r2SCAN+rVV10 gives GaTlBr3 [P21/c] an occupation n_4p per Br atom of 5.3 and a VBM-referenced center of mass of the occupied Br 4p partial DOS of -2.05 eV.
r²SCAN gives Ba3O2S [P-3m1] an occupation n_5p per Ba atom of 6.0, a VBM-referenced center of mass of the occupied Ba 5p partial DOS of -11.44 eV, an occupation n_2p per O atom of 5.4, a VBM-referenced center of mass of the occupied O 2p partial DOS of -1.01 eV, an occupation n_3p per S atom of 5.5 and a VBM-referenced center of mass of the occupied S 3p partial DOS of -0.78 eV.
r2SCAN+U predicts that MnPbLi4O6 [C2] has an occupation n_6s per Pb atom of 0.9, a VBM-referenced center of mass of the occupied Pb 6s partial DOS of -6.85 eV, an occupation n_6p per Pb atom of 0.9, a VBM-referenced center of mass of the occupied Pb 6p partial DOS of -3.42 eV, an occupation n_3d per Mn atom of 4.8 and a VBM-referenced center of mass of the occupied Mn 3d partial DOS of -3.40 eV.
r²SCAN gives Mg5Ga2Al [P63/mmc] an occupation n_4s per Ga atom of 1.5, an occupied Ga 4s band center relative to the Fermi level of -6.54 eV, an occupation n_4p per Ga atom of 3.6, an occupied Ga 4p band center relative to the Fermi level of -2.52 eV, an occupation n_3p per Al atom of 3.1 and an occupied Al 3p band center relative to the Fermi level of -3.43 eV.
r²SCAN gives GaZn2AuBa [I4mm] an occupation n_4s per Ga atom of 1.6, an occupied Ga 4s band center relative to the Fermi level of -6.18 eV, an occupation n_4p per Ga atom of 3.3 and an occupied Ga 4p band center relative to the Fermi level of -2.24 eV.
r²SCAN predicts that CoRuSi [Pnma] has an occupation n_3d per Co atom of 7.8, an occupied Co 3d band center relative to the Fermi level of -2.24 eV, an occupation n_4d per Ru atom of 7.6, an occupied Ru 4d band center relative to the Fermi level of -3.10 eV, an occupation n_3p per Si atom of 2.8 and an occupied Si 3p band center relative to the Fermi level of -4.92 eV.
r2SCAN+rVV10 gives Pt5RhBa12 [C2/m] an occupation n_5p per Ba atom of 6.0, an occupied Ba 5p band center relative to the Fermi level of -14.01 eV, an occupation n_4d per Rh atom of 9.1, an occupied Rh 4d band center relative to the Fermi level of -1.64 eV, an occupation n_5d per Pt atom of 9.5 and an occupied Pt 5d band center relative to the Fermi level of -2.90 eV.
r2SCAN+rVV10 predicts that Bi4AuPd [P21/c] has an occupation n_6p per Bi atom of 3.2 and an occupied Bi 6p band center relative to the Fermi level of -2.90 eV.
r²SCAN predicts that ZnLa3O6 [Cmc21] has an occupation n_5d per La atom of 1.1, an occupied La 5d band center relative to the Fermi level of -1.92 eV, an occupation n_4f per La atom of 0.2, an occupied La 4f band center relative to the Fermi level of -1.01 eV, an occupation n_3d per Zn atom of 9.9 and an occupied Zn 3d band center relative to the Fermi level of -4.91 eV.
r²SCAN gives Ga3Cr2V4C3 [C2/c] an occupation n_4p per Ga atom of 2.3, an occupied Ga 4p band center relative to the Fermi level of -3.50 eV, an occupation n_2p per C atom of 3.3 and an occupied C 2p band center relative to the Fermi level of -4.67 eV.
r²SCAN predicts that Ba4ScNb3O12 [Im-3m] has an occupation n_5p per Ba atom of 5.9, an occupied Ba 5p band center relative to the Fermi level of -13.74 eV, an occupation n_3d per Sc atom of 1.3, an occupied Sc 3d band center relative to the Fermi level of -5.24 eV, an occupation n_4d per Nb atom of 2.8 and an occupied Nb 4d band center relative to the Fermi level of -5.69 eV.
r²SCAN gives HfZrAuN [Cmcm] an occupation n_5d per Hf atom of 2.7, an occupied Hf 5d band center relative to the Fermi level of -3.25 eV, an occupation n_4d per Zr atom of 2.9, an occupied Zr 4d band center relative to the Fermi level of -2.72 eV, an occupation n_5d per Au atom of 9.5 and an occupied Au 5d band center relative to the Fermi level of -5.04 eV.
r²SCAN predicts that AlInSrGe2 [P3m1] has an occupation n_5s per In atom of 1.0, an occupied In 5s band center relative to the Fermi level of -6.66 eV, an occupation n_5p per In atom of 1.9, an occupied In 5p band center relative to the Fermi level of -4.51 eV, an occupation n_3p per Al atom of 1.8 and an occupied Al 3p band center relative to the Fermi level of -4.34 eV.
r2SCAN+rVV10 predicts that CuCsPSe3 [P21/c] has an occupation n_5p per Cs atom of 6.0, a VBM-referenced center of mass of the occupied Cs 5p partial DOS of -8.43 eV, an occupation n_3d per Cu atom of 9.8, a VBM-referenced center of mass of the occupied Cu 3d partial DOS of -1.74 eV, an occupation n_3p per P atom of 3.0 and an occupation n_4p per Se atom of 4.6.
r²SCAN predicts that EuLiSiO4 [P21/c] has an occupation n_2p per O atom of 5.1 and a VBM-referenced center of mass of the occupied O 2p partial DOS of -2.43 eV.
r2SCAN+rVV10 predicts that PbN2S2 [P212121] has an occupation n_3p per S atom of 3.4 and a VBM-referenced center of mass of the occupied S 3p partial DOS of -3.72 eV.